Computed values

Cr3MnPd12 [P4/mmm]; DFT (r2SCAN); net moment 0.00 μB/formula unit
S<sub>12</sub>TaTcW<sub>4</sub> [Pmmn]; HSE06+D3; M<sub>tot</sub> per f.u. 0.00 μB
Co<sub>13</sub>La<sub>6</sub>Sb [I4/mcm]; DFT (r2SCAN); magnetic moment 20.39 μB per formula unit
Al<sub>3</sub>FeMn<sub>2</sub> [P4/mmm]; BEEF-vdW; magnetic moment 0.00 μB/formula unit
Li<sub>5</sub>Mn<sub>2</sub>Ni<sub>3</sub>O<sub>10</sub> [P1]; r2SCAN+U; magnetic moment 0.00 μB/formula unit
CLa<sub>11</sub>LuRu<sub>36</sub>Si<sub>23</sub> [Amm2]; DFT (r2SCAN); total magnetic moment per formula unit 0.00 μB
CrLiO<sub>5</sub>V [Pmn2<sub>1</sub>]; DFT (r2SCAN) (remark: another spin order may be lower); total spin moment 2.0 μB/formula unit
FeTe [Fm-3m]; rev-vdW-DF2 (remark: not the ground state); total magnetic moment 2.61 μB per formula unit